At the r²SCAN level, Na2IrO3 (C2/m) shows a volume of the unit cell of 270.6 Å³, a number of atoms in the cell of 24 and a volume per atom of 11.28 Å³.

At the r²SCAN level, Mg2Cd2ZnS5 (Imm2) shows a cell volume V of 460.5 Å³ and a number of formula units Z of 2.

At the rev-vdW-DF2 level, BP (boron phosphide) (Fmm2) shows a conventional cell volume (8 atoms) of 130.9 Å³.

At the rev-vdW-DF2 level, CaS2C2O6Cl6 (R-3) shows a volume of the conventional unit cell (hexagonal axes, 51 atoms) of 938.4 Å³.

At the PBE level, LuFe2O4 (C2/m) shows a volume of the unit cell of 170.5 Å³ and a number of formula units Z of 2.

At the r²SCAN level, Sr3Ir2O7 (P2/c) shows a unit cell volume of 317.8 Å³, a number of atoms in the cell of 24 and a volume per atom of 13.24 Å³.

According to r²SCAN, Mg4Hg2S5Se (P3m1) has a cell volume (12 atoms) of 291.3 Å³ and a volume per atom of 24.28 Å³.

At the PBE level, Co (cobalt) (Fm-3m) shows a unit cell volume (4 atoms) of 43.58 Å³.

At the r²SCAN+rVV10 level, AgCoTe4 (C2/m) shows a volume of the conventional unit cell (Z = 2) of 298.9 Å³.

According to MACE-MPA-0 (machine-learned potential), ordered NiGa0.5Al0.5 (P4/mmm) has a volume of the conventional unit cell (4 atoms) of 48.81 Å³.

According to r²SCAN+rVV10, TlHo5Te4 (I4/m) has a volume of the unit cell (20 atoms) of 572.6 Å³ and a volume per atom of 28.63 Å³.

According to r²SCAN+D4, (NO2)H3F4 (R3) has a cell volume V (hexagonal axes, 30 atoms) of 373.8 Å³.

According to PBEsol, Cr2AsTe6 (P-31m) has a volume of the unit cell (9 atoms) of 227.1 Å³.

At the r²SCAN level, PbVTeO6 (P-31c) shows a unit-cell volume (Z = 2) of 248.9 Å³.

At the r²SCAN+rVV10 level, ZrTiS6 (Pm) shows a volume of the conventional unit cell of 158.3 Å³ and a number of formula units Z of 1.

According to LDA, TaRu2Co (P4/mmm) has a cell volume V (Z = 1) of 52.86 Å³ and a volume per atom of 13.22 Å³.

According to OFR2, ordered Ga0.4Al0.6N (I4/mmm) has a conventional cell volume of 175.2 Å³, a number of atoms in the cell of 20 and a volume per atom of 8.760 Å³.

At the r²SCAN-L level, Ti2InN (R-3m) shows a unit cell volume (hexagonal axes) of 173.1 Å³ and a number of formula units Z of 3.

According to r²SCAN, rutile osmium dioxide has a unit cell volume of 63.72 Å³, a number of atoms in the cell of 6 and a volume per atom of 10.62 Å³.

According to r²SCAN0, zircon-type ZrSiO4 has a unit-cell volume (24 atoms) of 258.2 Å³.

At the r²SCAN+rVV10 level, K3SiSe3 (C2/m) shows a unit cell volume (Z = 4) of 841.1 Å³ and a volume per atom of 30.04 Å³.

According to MACE-MPA-0+D3(BJ) (machine-learned potential), LaYAl2O6 (R32) has a volume of the unit cell (hexagonal axes) of 317.8 Å³ and a number of atoms in the cell of 30.

According to r²SCAN, Pd2ZnIn (P4/mmm) has a unit cell volume of 63.08 Å³ and a number of atoms in the cell of 4.

According to r²SCAN, Ni2ZnGa (Fm-3m) has a volume of the conventional unit cell (16 atoms) of 187.7 Å³.